First-principles data

kesterite-type Cu2ZnGeTe4, n-type conduction by r2SCAN + SOC (remark: The undoped crystal's own electrons and holes change the coefficient by 10 μV/K or more up to 10¹⁹ per cm³ at 300 K, up to 10²⁰ at 600 K and up to 10²⁰ at 900 K, and the second set's often at heavier doping and lower temperature too. Those values hang on the overlap, and on giving electrons and holes the same relaxation time. r2SCAN can close a real gap. HSE06 gives these bands a gap of 0.37 eV) => Seebeck coefficient at 300 K and a carrier concentration of 1e+18 cm⁻³ -16 uV/K, Seebeck coefficient at 300 K and a carrier concentration of 1e+19 cm⁻³ -31 uV/K, Seebeck coefficient at 300 K and a carrier concentration of 1e+20 cm⁻³ -59 uV/K, Seebeck coefficient at 300 K and a carrier concentration of 1e+21 cm⁻³ -35 uV/K
Gd2WO6 in P212121, neutral W-site vacancy, tungsten chemical potential at its upper limit by DFT-r2SCAN => ΔE_f 14.75 eV
RbLi6(BO3)2F in Pnma, (100)-oriented surface, top layer Li4O2, then F, from the bulk band edges by DFT-HSE06 => valence band maximum below the vacuum level 5.58 eV
KAgF3 (potassium silver trifluoride) in Pnma by DFT-r2SCAN => Pugh's ratio B/G 3.26, longitudinal elastic wave velocity (v_l) 4.09 km s⁻¹, v_t 1.91 km s⁻¹, mean sound speed 2.15 km s⁻¹, Debye temperature T_D 254 K, minimal lattice thermal conductivity (k_min) 0.69 W m⁻¹ K⁻¹
Pm-3m TmIn3(111) on P63/mmc BN(0001) by r2SCAN+rVV10 => minimum distance across the interface d_min 3.66 Å, interfacial dipole 0.598 eV
Sc3ZnGa3 in C2/m by DFT-r2SCAN => ρλ along the worst axis 34.0 ×10⁻¹⁶ Ω m², transport spin polarization 22 %
BeZnCdS2Se in P21 by DFT-r2SCAN => average distance from Be to its 4 nearest neighbors 2.160 Å, average distance from Zn to its 4 nearest neighbors 2.366 Å
Rb2PaI5Br in I4mm by r2SCAN+rVV10 => E_above_hull 25 meV atom⁻¹, cohesive energy (E_coh) 3.42 eV per atom, density 4.68 g/cc, energy of formation including the spin-orbit interaction -1.493 eV per atom
Ca2MgO3 in Immm by DFT-r2SCAN => shear modulus G 87.0 GPa, E 212 GPa, Poisson's ratio ν 0.22, density 3.42 g/cc, inverse volume compressibility 127 GPa, A^U 0.03
InGa2Al3P6 in P3m1 by DFT-r2SCAN (remark: without LO-TO splitting) => ω_max(Γ) 468 cm⁻¹
PdAlSn in F-43m by RPA@r2SCAN => E_mix (ref. PdAl2 and PdSn2, both Fm-3m) -45.31 meV atom⁻¹
CaLaZnIn in F-43m by DFT-PBEsol => lowest zone-center optical phonon frequency (negative if imaginary) 83.83 cm⁻¹, electron-phonon coupling constant λ 0.339, electron mean free path (EMFP) at 300 K 7.255 nm
Pd8PTe2 in C2/m by DFT-r2SCAN => ρλ along the worst axis 28.4 ×10⁻¹⁶ Ω m²
Na2NpTi2S6 in C2/m, 237Np Mössbauer effect by DFT-r2SCAN => Np isomer shift δ (vs. NpAl2) 2 mm/s
Mg3In3Sn2 in Pmmm by DFT-r2SCAN => volume-normalised absorption cross-section of a small spherical particle in water over 400–700 nm 6.3 μm²/μm³, volume-normalised absorption cross-section of a small spherical particle in water over 700–1350 nm 1.9 μm²/μm³
Al2B24C in Pnn2 by DFT-r2SCAN => distance between the nearest boron and carbon atoms 1.64 Å, shortest B–B bond length 1.67 Å, distance between the nearest aluminum and boron atoms 2.08 Å, distance between the nearest aluminum and carbon atoms 2.17 Å